| formula | space group | theory | result |
|---|---|---|---|
| WMoRuPt | Pmmm | LDA | volume of the unit cell (Z = 1) 57.36 Å³; volume per atom 14.34 Å³ |
| Ba2CuPd3Zn4 | No. 21 | GGA-PBEsol | volume of the unit cell (20 atoms) 401.8 Å³ |
| AlGaInN3 | No. 156 | GGA-PBEsol | volume of the unit cell 74.26 Å³; number of formula units Z 1; volume per atom 12.38 Å³ |
| Bi2NbO10Ta | No. 38 | SevenNet-0 (machine-learned potential) | volume of the unit cell 542.3 Å³; number of formula units Z 2 |
| Al2Zr | No. 191 | r²SCAN | volume of the unit cell 53.81 Å³; number of atoms in the cell 3; volume per atom 17.94 Å³ |
| Al3O4 | C2/m | r²SCAN | volume of the unit cell 1599 Å³; number of atoms in the cell 154 |
| Pb4SeSnTe4 | No. 139 | GGA-PBEsol | volume of the unit cell 642.5 Å³; number of formula units Z 2; volume per atom 32.12 Å³ |
| AsBi2Cs3F18 | No. 147 | LDA | volume of the unit cell (24 atoms) 386.9 Å³ |